Calculated properties

tetragonal Mg6CuAg (I4/mmm, tetragonal) | PET-OMat-S (machine-learned potential) | conventional cell volume (Z = 2): 316.6 Å³ | volume per atom: 19.79 Å³
tetragonal ordered W0.625Mo0.375 (P-4m2, tetragonal) | mBEEF | conventional cell volume: 125.1 Å³ | number of atoms in the cell: 8
tetragonal Pb4Zr3O10 (I4/mmm, tetragonal) | MACE-MPA-0 (machine-learned potential) | conventional cell volume: 524.7 Å³ | number of atoms in the cell: 34 | volume per atom: 15.43 Å³
rhombohedral SnPbGe2 (R3m, rhombohedral) | DFT-r2SCAN | conventional cell volume (hexagonal axes, Z = 3): 363.3 Å³
trigonal Pt3Pd2Cu (P-3m1, trigonal) | DFT-r2SCAN | conventional cell volume (6 atoms): 87.85 Å³ | volume per atom: 14.64 Å³
orthorhombic Si2CO6 (C222, orthorhombic) | DFT-PBEsol | conventional cell volume (Z = 2): 209.7 Å³
rhombohedral CdHgTe2 (R3m, rhombohedral) | Stillinger-Weber (force field) | conventional cell volume (hexagonal axes): 812.2 Å³ | number of formula units Z: 6
tetragonal CaMgSe2 (P4/mmm, tetragonal) | DFT-r2SCAN | conventional cell volume (Z = 1): 94.24 Å³ | volume per atom: 23.56 Å³
W2B (I4/mcm) | DFT-r2SCAN | conventional cell volume: 147.1 Å³ | number of atoms in the cell: 12
CdSnO3 (R-3c) | MACE-MPA-0 (machine-learned potential) | conventional cell volume (hexagonal axes): 381.8 Å³ | number of formula units Z: 6 | volume per atom: 12.73 Å³
trigonal Hf9Pb4C6 (P-3m1, trigonal) | r²SCAN+rVV10 | conventional cell volume (19 atoms): 320.7 Å³
α-B6O | MACE-MPA-0 (machine-learned potential) | conventional cell volume (hexagonal axes): 304.2 Å³ | number of formula units Z: 6